First-principles data

According to PBEsol+U, MgLa2Y (space group P4mm, No. 99) has a DOS within ~0.2 eV of E_F of 1.242 states/eV per atom and an average band velocity magnitude at E_F of 2.889 10⁵ m/s.
At the r2SCAN+U level, CrV2MoO6 (space group R3) shows an energy above hull (E_hull) of 15 meV atom⁻¹ and a density ρ of 5.48 g/cm³.
At the r2SCAN+D4 level, rock-salt NbC (space group Fm-3m) shows a magnetic moment of 0.00 μB/atom.
At the DFT (r2SCAN) level, La6O8Se (space group R-3, No. 148) shows an avg. on-site spring constant k of La of 192 N/m, an avg. on-site spring constant k of O of 109 N/m and an avg. on-site spring constant k of Se of 142 N/m.
According to r2SCAN+U, FeAuO3 (space group Pnma) has a V/N of 11.6 Å³/atom.
According to DFT (r2SCAN), the Mo(Ta) alloy at 650 K has a grain-boundary segregation free energy ΔG_seg of -0.057 eV, an E_seg at the most stable site of -0.240 eV and a volume misfit of the solute atom of 2.029 Å³.
According to r2SCAN with spin–orbit coupling, electrons as charge carriers in BaSr3Ti4O12 (space group I4mm, No. 107) has a maximum S²σ/τ at 300 K for abs(S) ≥ 100 μV/K of 9.2 ×10¹⁰ W/(m K² s).
At the DFT (r2SCAN) level, Ca2Rh3Cd (space group R-3m, No. 166) shows a lowest zone-centre optic mode frequency (negative when imaginary) of 64.43 cm-1.